Simulation summary

formula, symmetry, case, theory, result
Rh4Zn3Sn, I4/mmm, -, DFT-HSE06, DOS within ~0.2 eV of EF 0.253 states/eV per atom
Sr3YScAs4, #62, -, DFT-r2SCAN, V/N 30 Å^3/atom
CsNaPdAs2, #63, -, r²SCAN+rVV10, dNN(As–As) 2.40 angstrom; dNN(Pd–As) 2.51 angstrom; dNN(Na–Pd) 2.99 angstrom; dNN(Cs–As) 3.67 angstrom
CaGe2O5, #55, Ge on the Ca site (Ge_{Ca}), r²SCAN with HSE06 band edges, transition level (0/2+) above Ev 2.98 eV; transition level (0/2+) below Ec 1.90 eV
CePO4, #14, -, r²SCAN0, calculated smallest direct gap 6.00 eV
antiperovskite Ca3BiN, #221, -, r²SCAN shifted to the HSE06 gap+SOC, static refractive index n(0) 3.10; ion-clamped dielectric constant 9.60; real part of the complex refractive index at 589 nm 3.38; optical absorption edge at 1 μm⁻¹ (direct transitions only) 0.73 eV; calculated energy difference ΔE (absorption onset minus band gap) 0.02 eV; optical absorption edge at 10 μm⁻¹ (direct transitions only) 1.87 eV
Ca2CdSnBr8, #10, -, DFT-HSE06, calculated band gap Eg 3.5 eV
MoON, #31, -, G0W0 from r²SCAN, G0W0 electron lifetime at 2 eV 2.0 fs; G₀W₀ IMFP for 2 eV electrons 0.6 nm; G₀W₀ IMFP for 5 eV electrons 0.5 nm; G0W0 hole lifetime at 2 eV 6.3 fs; hole IMFP at 2 eV (G0W0) 2.1 nm
Na6LiSc14As7S14, R3, -, r²SCAN+rVV10, net spin moment 0.0 μB per atom
KAlH4, #88, -, r²SCAN shifted to the HSE06 gap, optical absorption edge at 1 μm⁻¹ (direct transitions only) 6.43 eV; calculated energy difference ΔE (absorption onset minus band gap) 0.58 eV; optical absorption edge at 10 μm⁻¹ (direct transitions only) 6.78 eV; direct absorption coefficient at 589 nm 0.00 per μm; ideal PCE at 0.5 μm absorber thickness (direct transitions only) 0.0 %
CuGa12Al6, R-3, -, DFT-r2SCAN, partial DOS of Cu 3d states at EF per eV and Cu atom 0.14; partial DOS of Ga 4s states at EF per eV and Ga atom 0.098; partial DOS of Ga 4p states at EF per eV and Ga atom 0.33; partial DOS of Al 3p states at EF per eV and Al atom 0.20
ternary skutterudite Ge3Ir2S3, -, "P on the S site (P_{S}), 18f position, fractional coordinates 0.05, 0.6, 0.1, synthesis conditions most favouring the defect", r²SCAN with HSE06 band edges, defect formation energy at mid-gap -0.24 eV
ordered Ge0.5Si0.5, #164, -, DFT-r2SCAN, avg. on-site spring constant k of Ge 203 N/m; avg. on-site spring constant k of Si 202 N/m
IrPtSn4, P4/mmm, -, DFT-r2SCAN, G 39.8 GPa; tensile modulus 107 GPa; Poisson's ratio (μ) 0.35; ρ 10.9 g/cc; bulk modulus B 119 GPa; elastic anisotropy (universal index) 0.00
Co2RuIr2, C2/m, -, r²SCAN+SOC, MAE/V 5.31 MJ/m³; magnetocrystalline anisotropy (MCA) 1.1 meV per magnetic atom
CaTaN2, I41/amd, -, DFT-HSE06, V/N 12 Å^3/atom
Au2SnF8, #2, -, r²SCAN+rVV10, G 14.8 GPa; tensile modulus 38.8 GPa; Poisson's ratio (μ) 0.31; ρ 7.05 g/cc; bulk modulus B 33.2 GPa; elastic anisotropy (universal index) 3.1
Hf2Ti3BN4, #12, (010) surface plane, DFT-r2SCAN, WF 3.0 eV
CaGa2O4, #33, -, DFT-r2SCAN, dNN(Ga–O) 1.82 angstrom; dNN(Ca–O) 2.26 angstrom
Ge3Te4, R-3m, -, r²SCAN+D4, energy barrier for interlayer sliding 1.42 meV/Å^2
Cr2Co5Ir, #38, -, DFT-r2SCAN, bulk resistivity times mean free path along the axis where the product is largest 15.3 ×10⁻¹⁶ Ω m²; spin polarization P of the electric current -8 %
V3Mn2Al, #123, -, DFT-PBEsol, formation energy from the elements -0.2 eV per atom
BaAu11Si, #12, -, DFT-r2SCAN, V/N 20 Å^3/atom
Na5Mn2GaF12, #2, -, r²SCAN+U, frequency of the lowest-lying optical mode 64 cm⁻¹